DFT results

* Ac3YTe6 (R-3c), compare: mixture: PBE against the same mixture formation energy from competing phases (GGA-PBE) 45 meV/atom
* CsAs3F10 (Cm), compare: mixture: PBE against the same mixture formation energy from competing phases (GGA-PBE) 27 meV/atom
* MoTiB4 (P6/mmm), compare: mixture: PBE against the same mixture formation energy from competing phases (GGA-PBE) 62 meV/atom